Simulation summary

Ca2Mg intermetallic (space group I4/mmm, #139) / DFT-r2SCAN / real part of the relative permittivity at 633 nm -9.3 / Im(ε) at 633 nm 4.4
PrErH2Cl4 (space group P-6m2, #187) / r2SCAN+rVV10 / V/N 20.4 Å³/atom
TlInS (thallium indium sulfide) (space group Cmcm, #63), (001) in-plane biaxial strain of -1.6% / PET-OMAD-S (machine-learned potential) (remark: without LO-TO splitting) / highest phonon wavenumber at q = 0 (without LO–TO splitting) 220 cm^-1
FrPtCl5F (space group Cm, #8) / PET-MAD-S 1.6 (machine-learned potential) (remark: doubtful) / largest normal-mode wavenumber at the simulation cell's Brillouin-zone center 514.4 cm^-1
Zr6MoAg intermetallic (space group C2/m, #12), (100)-oriented surface, thickness t = 7.0 Å / DFT (LDA) / D(E) averaged from about 0.2 eV below to about 0.2 eV above EF 1.249 states/eV per atom
KLi2SbSe4 (space group I-42m), (100) surface, 3.5 Å film / GW (G0W0 from r2SCAN) / theoretical band gap 5.15 eV
CsKNa2Te2 (cesium potassium sodium telluride) (space group P4mm, #99), (110) in-plane biaxial strain of -1.2% / DFT-PBEsol (remark: without LO-TO splitting) / highest phonon wavenumber at q = 0 (without LO–TO splitting) 180 cm^-1
elpasolite K2LiAlF6 / DFT-r2SCAN / elastic shear modulus 31.6 GPa / Young modulus 80.1 GPa / Poisson ratio 0.27 / density 3.15 g/cm³ / inverse volume compressibility 57.7 GPa / universal anisotropy factor AU 1.4 [expt.: K2LiAlF6 (high-temperature form, P3m1): density 2.998 g/cm³ (single crystal, X-ray density, X-ray diffraction)]
Pd3BBi (space group Pm-3m) / DFT-r2SCAN / formation energy from the elements -0.16 eV/atom
ScPd5Sb (scandium palladium antimonide) (space group P4/mmm, #123) / PET-MAD-S 1.6 (machine-learned potential) / V/N 17.2 Å³/atom
NiGa3 intermetallic (space group P42/mnm, #136) / DFT-HSE06 / formation energy from the elements -0.23 eV/atom
PrTeCl (space group P4/nmm, #129), (111)-oriented surface, terminated by Pr over Te, from the bulk band edges / r2SCAN+rVV10 (remark: 4f levels left out) / surface EA 3.83 eV
ordered Ba0.25Sr0.75Mg2 (space group R3m, #160) / DFT-r2SCAN / ε″ (interband, 3 eV) 7.0 / ε″ (interband, 5 eV) 2.1
B3 beryllium telluride / DFT-r2SCAN / one-dimensional r.m.s. amplitude of vibration of beryllium atoms at 298 K 0.099 angstrom / one-dimensional r.m.s. amplitude of vibration of tellurium atoms at 298 K 0.082 angstrom
LiCuP2O6 (space group C2/c, #15) / DFT-r2SCAN / mean Li Bader volume 3.1 Å3 / mean Cu Bader volume 14.3 Å3 / mean P Bader volume 2.9 Å3 / mean O Bader volume 16.1 Å3
Ac3AlO6 (space group P21/c) / DFT-r2SCAN / bulk modulus K 137 GPa
Rb3MgH5 (space group I4/mcm) / DFT-r2SCAN / largest ωLO among the polar modes 1311 cm^-1
TiSn4S5Se5 (space group Cm, #8), ultrathin sheet, number of layers: 1 / HSE03 / surface EA 5.55 eV
SrMg2Rh intermetallic (space group Cmcm, #63) / DFT-r2SCAN / V/N 24.5 Å³/atom
PtInTe4 (platinum indium telluride) (space group C2/m, #12) / r2SCAN+rVV10 / elastic constant C11 81.7 GPa / elastic constant C12 23.9 GPa / elastic constant C13 45.0 GPa / elastic constant C22 117 GPa / elastic constant C23 45.1 GPa / elastic constant C33 67.8 GPa
GaAs/AlP0.125As0.875 heterojunction, coherently strained to (001)-oriented GaAs / HSE06 + SOC / CBO (AlP0.125As0.875 − GaAs) 0.034 eV / VBO (GaAs − AlP0.125As0.875) 0.635 eV / theoretical Eg(GaAs) 1.304 eV / theoretical Eg(AlAs0.875P0.125) 1.974 eV
Sc4Rh2Pt intermetallic (space group R-3m, #166) / DFT-r2SCAN / CIELAB lightness L* 79 / CIELAB a* (+ red, − green) -5 / CIELAB b* 18 / C* 19
Na2HgF4 (space group I41/amd) / r2SCAN shifted to the HSE06 gap / n⊥c (λ = 589 nm) 1.57 / refractive index along the c axis at 589 nm 1.52
Zr2S (space group P63/mmc), at 10 GPa / DFT-PBEsol / V/N 18.4 Å³/atom